DFT results

| crystal | space group | case | theory | remark | magnetic moment [μB/atom] | lab value |
|---|---|---|---|---|---|---|
| Rb2WI2Br4 | No. 139 | - | r2SCAN+U+rVV10 | - | 0.00 | - |
| ZrNiAg2 | Pmmn | - | r2SCAN | - | 0.00 | - |
| D8₈ Mn5Si3 | - | - | r2SCAN | - | 1.75 | - |
| MgTa4VO12 | No. 1 | - | r2SCAN+U | - | 0.00 | - |
| Zr5Rh2In4 | No. 55 | - | r2SCAN | - | 0.00 | - |
| Cu2GeS3 | Imm2 | - | r2SCAN | - | 0.00 | - |
| cubic potassium manganese fluoride | - | - | rVV10 | in its own antiferromagnetic order | 0.00 | - |
| Mg4W3O12(O2) | No. 15 | - | r2SCAN+U | - | 0.00 | - |
| TmZn3 | No. 62 | - | r2SCAN | 4f moments left out | 0.00 | - |
| Co3Cu3Sb2 | No. 38 | - | vdW-DF2 | - | 0.34 | - |
| PbGe2O6 | No. 162 | - | r2SCAN | - | 0.00 | - |
| Ti5Fe4Pd | No. 123 | - | r2SCAN | - | 0.00 | - |
| CaTaWC | No. 129 | - | r2SCAN | - | 0.00 | - |
| TaWCo3Cu | No. 160 | - | HSE06 | - | 1.27 | - |
| KPb2CrBr8 | No. 10 | - | r2SCAN+U+rVV10 | - | 0.00 | - |
| Pb4SnTeS4 | No. 160 | - | HSE06+D3 | - | 0.00 | - |
| Cu2CrBr6 | No. 148 | - | HLE17 | - | 0.45 | - |
| Sc5Hf3N8 | No. 166 | - | r2SCAN | - | 0.00 | - |
| Zr2Fe3Ir | No. 166 | - | r2SCAN | - | 1.11 | - |
| CaPd2Ga2 | I4/mmm | - | PBEsol | - | 0.00 | - |
| MnBiO3 | No. 221 | - | PBEsol | - | 0.75 | MnBiO3 (monoclinic perovskite, C2/c): saturation moment per atom = 0.72 μB |
| LiSbS2 | No. 62 | - | rev-vdW-DF2 | - | 0.00 | - |
| Li2SrOsCl8 | P-1 | - | r2SCAN+rVV10 | - | 0.00 | - |
| ordered Hg0.2Cd0.8Te | No. 160 | - | HSE06+D3 | - | 0.00 | - |
| V2Mn3 | No. 139 | - | r2SCAN | - | 0.00 | - |
| MgFeCrO4 | No. 74 | - | r2SCAN+U | - | 0.29 | - |
| AlCrSe3 | No. 62 | - | r2SCAN | - | 0.60 | - |
| Rb4NiF6 | R-3c | - | r2SCAN+U | - | 0.18 | - |
| Ni7Cu2 | P-31m | (11-20) surface, 4.3 Å film | r2SCAN | - | 0.60 | - |
| Ba2NiPdO5 | No. 1 | - | r2SCAN+U | - | 0.00 | - |
| MnPO4 | Pnma | - | r2SCAN+U | - | 0.00 | - |
| Na2FeTcF8 | No. 65 | - | r2SCAN+U | - | 0.08 | - |